{"formula": "Ca2MgAg3", "sg": "P-3m1", "case": "(10-10) surface, 8.7 Å film", "xc": "HSEsol", "remark": "doubtful: it includes the strain energy of another functional's geometry", "γ_surf [J m-2]": 0.78}